Calculated properties

Ga2AuNiSr (P4/nmm, #129) / r2SCAN meta-GGA / Sr 4d partial density of states at the Fermi level per eV per Sr atom: 0.35 / Ni 3d partial density of states at the Fermi level per eV per Ni atom: 0.59 / Au 5d partial density of states at the Fermi level per eV per Au atom: 0.11 / Ga 4s partial density of states at the Fermi level per eV per Ga atom: 0.052 / Ga 4p partial density of states at the Fermi level per eV per Ga atom: 0.48
IrRuMnSi (F-43m, #216) / r2SCAN meta-GGA / Mn 3d partial density of states at the Fermi level per eV per Mn atom: 0.40 / Ru 4d partial density of states at the Fermi level per eV per Ru atom: 0.53 / Ir 5d partial density of states at the Fermi level per eV per Ir atom: 0.31 / Si 3p partial density of states at the Fermi level per eV per Si atom: 0.086
CsIrPoO6 (Imma) / r2SCAN meta-GGA / Ir 5d partial density of states at the Fermi level per eV per Ir atom: 0.69 / Po 6p partial density of states at the Fermi level per eV per Po atom: 0.031 / O 2p partial density of states at the Fermi level per eV per O atom: 0.18
La6AgSe5 (C2/m) / r2SCAN+rVV10 / Ag 4d partial density of states at the Fermi level per eV per Ag atom: 0.034 / La 5d partial density of states at the Fermi level per eV per La atom: 0.82 / La 4f partial density of states at the Fermi level per eV per La atom: 0.14 / Se 4p partial density of states at the Fermi level per eV per Se atom: 0.073
InPd3Sr3 (Cmcm, #63) / r2SCAN meta-GGA / Sr 4d partial density of states at the Fermi level per eV per Sr atom: 0.43 / Pd 4d partial density of states at the Fermi level per eV per Pd atom: 0.23 / In 5s partial density of states at the Fermi level per eV per In atom: 0.056 / In 5p partial density of states at the Fermi level per eV per In atom: 0.93
GaNi6Mo (P4/mmm, #123) / r2SCAN meta-GGA / Mo 4d partial density of states at the Fermi level per eV per Mo atom: 1.96 / Ni 3d partial density of states at the Fermi level per eV per Ni atom: 0.63 / Ga 4s partial density of states at the Fermi level per eV per Ga atom: 0.013 / Ga 4p partial density of states at the Fermi level per eV per Ga atom: 0.41
ScLa3Ba3Te8 (R-3m, #166) / r2SCAN+rVV10 / Ba 5d partial density of states at the Fermi level per eV per Ba atom: 0.47 / La 5d partial density of states at the Fermi level per eV per La atom: 0.89 / La 4f partial density of states at the Fermi level per eV per La atom: 0.11 / Sc 3d partial density of states at the Fermi level per eV per Sc atom: 0.71 / Te 5s partial density of states at the Fermi level per eV per Te atom: 0.002 / Te 5p partial density of states at the Fermi level per eV per Te atom: 0.044
SrPd2InSi (P4/nmm) / r2SCAN meta-GGA / Sr 4d partial density of states at the Fermi level per eV per Sr atom: 0.54 / Pd 4d partial density of states at the Fermi level per eV per Pd atom: 0.27 / In 5s partial density of states at the Fermi level per eV per In atom: 0.053 / In 5p partial density of states at the Fermi level per eV per In atom: 0.72 / Si 3p partial density of states at the Fermi level per eV per Si atom: 0.60
GaNiSr2 (R3m, #160) / r2SCAN+rVV10 / Sr 4d partial density of states at the Fermi level per eV per Sr atom: 0.69 / Ni 3d partial density of states at the Fermi level per eV per Ni atom: 0.64 / Ga 4s partial density of states at the Fermi level per eV per Ga atom: 0.049 / Ga 4p partial density of states at the Fermi level per eV per Ga atom: 1.00
Bi2PbFr2 (C2/m, #12) / r2SCAN+rVV10 / Pb 6s partial density of states at the Fermi level per eV per Pb atom: 0.014 / Pb 6p partial density of states at the Fermi level per eV per Pb atom: 0.042 / Bi 6s partial density of states at the Fermi level per eV per Bi atom: 0.006 / Bi 6p partial density of states at the Fermi level per eV per Bi atom: 0.083
Ru2Ba2Ge2C (C2/m, #12) / r2SCAN meta-GGA / Ba 5d partial density of states at the Fermi level per eV per Ba atom: 0.26 / Ru 4d partial density of states at the Fermi level per eV per Ru atom: 0.44 / Ge 4s partial density of states at the Fermi level per eV per Ge atom: 0.022 / Ge 4p partial density of states at the Fermi level per eV per Ge atom: 0.25 / C 2p partial density of states at the Fermi level per eV per C atom: 0.12
Ag3SnBr2F6 (C2/m) / r2SCAN meta-GGA / Ag 4d partial density of states at the Fermi level per eV per Ag atom: 0.71 / Sn 5s partial density of states at the Fermi level per eV per Sn atom: 0.003 / Sn 5p partial density of states at the Fermi level per eV per Sn atom: 0.009 / Br 4p partial density of states at the Fermi level per eV per Br atom: 0.93 / F 2p partial density of states at the Fermi level per eV per F atom: 0.063